| Compound | Symmetry | Method | Result |
|---|---|---|---|
| Mg7Sn | P-6m2 | DFT-r2SCAN | imaginary part of the dielectric constant due to interband transitions at 0.5 eV 134; imaginary part of the dielectric constant due to interband transitions at 0.75 eV 104; imaginary part of the dielectric constant due to interband transitions at 1 eV 77; imaginary part of the dielectric constant due to interband transitions at 1.25 eV 53; imaginary part of the dielectric constant due to interband transitions at 1.5 eV 40; imaginary part of the dielectric constant due to interband transitions at 2 eV 16 |
| Mg3Au4Al4 | Immm | DFT-r2SCAN | imaginary part of the dielectric constant due to interband transitions at 3 eV 9.0; imaginary part of the dielectric constant due to interband transitions at 5 eV 3.7 |
| Ni2CoAl | I4/mmm | DFT-r2SCAN | imaginary part of the dielectric constant due to interband transitions at 0.5 eV 46; imaginary part of the dielectric constant due to interband transitions at 0.75 eV 37; imaginary part of the dielectric constant due to interband transitions at 1 eV 34; imaginary part of the dielectric constant due to interband transitions at 1.25 eV 35; imaginary part of the dielectric constant due to interband transitions at 1.5 eV 31; imaginary part of the dielectric constant due to interband transitions at 2 eV 23 |
| CaYPd4Ge2 | P-6m2 | DFT-r2SCAN | imaginary part of the dielectric constant due to interband transitions at 3 eV 7.0; imaginary part of the dielectric constant due to interband transitions at 5 eV 6.5 |
| BaAg2Sn2 | I4/mmm | DFT-r2SCAN | imaginary part of the dielectric constant due to interband transitions at 3 eV 9.6; imaginary part of the dielectric constant due to interband transitions at 5 eV 6.6 |
| Ni8GaAs2 | Immm | DFT-r2SCAN | imaginary part of the dielectric constant due to interband transitions at 3 eV 9.7; imaginary part of the dielectric constant due to interband transitions at 5 eV 7.1 |
| LaNi8P2 | C2/m | DFT-r2SCAN | imaginary part of the dielectric constant due to interband transitions at 3 eV 11; imaginary part of the dielectric constant due to interband transitions at 5 eV 6.3 |
| LaPt2GaAl | I-4m2 | DFT-r2SCAN | imaginary part of the dielectric constant due to interband transitions at 3 eV 11; imaginary part of the dielectric constant due to interband transitions at 5 eV 7.1 |